Calculated properties

ScIr2Sn2 in Pmmn; r²SCAN; nearest neighbours (Ir–Sn): 2.70 Å; nearest neighbours (Sc–Ir): 2.74 Å
monoclinic Hf1 Pt8 Rh2 in No. 12; r²SCAN; nearest neighbours (Pt–Pt): 2.73 Å; nearest neighbours (Rh–Pt): 2.73 Å; nearest neighbours (Hf–Pt): 2.76 Å
orthorhombic Ag1 Rb2 Te4 V1 in No. 70; r2SCAN+rVV10; nearest neighbours (V–Te): 2.52 Å; nearest neighbours (Ag–Te): 2.76 Å; nearest neighbours (Rb–Te): 3.63 Å
AgMn(IO3)3 in P-1; r2SCAN+rVV10; nearest neighbours (I–O): 1.81 Å; nearest neighbours (Mn–O): 2.06 Å; nearest neighbours (Ag–O): 2.26 Å